Computed values

With r2SCAN+rVV10, we obtain for MnPo (F-43m) a formation energy from the elements of -0.23 eV atom⁻¹.
Calculations on BaLaPtTe3 (Cmcm) with r2SCAN+rVV10 yield a formation energy from the elements of -1.45 eV atom⁻¹.
Calculations on C8H7N3O2 (P-1) with r2SCAN+rVV10 yield a formation energy from the elements of -0.16 eV atom⁻¹.
With GGA-PBEsol, we obtain for AlRuBiLaO6 (R3) a formation energy from the elements of -2.16 eV atom⁻¹.
Calculations on GaPtMg2 (F-43m) with r²SCAN yield a formation energy from the elements of -0.53 eV atom⁻¹.
Calculations on PtPdRhZr (Pmmm) with HSE (remark: doubtful: it includes the strain energy of another functional's geometry) yield a formation energy from the elements of -1.05 eV atom⁻¹.
Calculations on GaLuO (Cmcm) with r²SCAN yield a formation energy from the elements of -2.21 eV atom⁻¹.
With r2SCAN+rVV10, we obtain for MnSmCsSe3 (Cmcm) a formation energy from the elements of -1.69 eV atom⁻¹.
With WC, we obtain for modified spinel Mg2SiO4 (remark: doubtful: it includes the strain energy of another functional's geometry) a formation energy from the elements of -2.85 eV atom⁻¹. Experiment gives Mg2SiO4 (Imma) a formation enthalpy of -2142 kJ/mol (β, 298 K, assessed from calorimetry and phase equilibria).
With HSE, we obtain for Au4Se4IBr3 (P1) (remark: doubtful: it includes the strain energy of another functional's geometry) a formation energy from the elements of -0.18 eV atom⁻¹.
With r2SCAN+rVV10, we obtain for SrSiN2 (P21/c) a formation energy from the elements of -1.46 eV atom⁻¹.
With r2SCAN+rVV10, we obtain for Sc2Zn2S5 (R-3m) a formation energy from the elements of -1.49 eV atom⁻¹.